With HSE06, we obtain for AgAl3As2Se2 [P-4m2, no. 115] a conventional cell volume (Z = 1) of 191.3 Å³. With rVV10, we obtain for Mo2TeSe3 [C2/m, no. 12] a conventional cell volume of 546.2 Å³ and a number of formula units Z of 4. With r2SCAN, we obtain for Ti3CoNi2 [P4/mmm] a conventional cell volume of 80.40 Å³ and a number of atoms in the cell of 6. Calculations on Sc5Pb3 [P63/mcm] with PET-OMat-S (machine-learned potential) yield a conventional cell volume (16 atoms) of 393.9 Å³ and a volume per atom of 24.62 Å³. With rev-vdW-DF2, we obtain for SnS [P3m1] (remark: doubtful: it relaxed to a cell whose proportions differ from the given one's by over 8%) a conventional cell volume (2 atoms) of 54.38 Å³. Calculations on NaBiS2 [Cccm, no. 66] with PBEsol yield a conventional cell volume (Z = 8) of 740.3 Å³. With r²SCAN+rVV10, we obtain for Sc2GeS5 [Pmm2] a conventional cell volume of 341.9 Å³ and a number of formula units Z of 2. With r²SCAN+rVV10, we obtain for In4Sn [P-421c, no. 114] a conventional cell volume of 269.4 Å³, a number of formula units Z of 2 and a volume per atom of 26.94 Å³. With PBEsol, we obtain for La2Ge2Te [R-3m, no. 166] a conventional cell volume (hexagonal axes, Z = 3) of 405.6 Å³. With r²SCAN-L, we obtain for Ti3NbAl4 [Pm, no. 6] a conventional cell volume (Z = 1) of 128.9 Å³ and a volume per atom of 16.11 Å³. With r²SCAN+D3(BJ), we obtain for RbHS [Cmcm, no. 63] a conventional cell volume of 301.0 Å³, a number of atoms in the cell of 12 and a volume per atom of 25.08 Å³. With r²SCAN+U, we obtain for 12R-Rb2LiFeF6 [R-3m] a conventional cell volume (hexagonal axes) of 855.0 Å³, a number of atoms in the cell of 60 and a volume per atom of 14.25 Å³.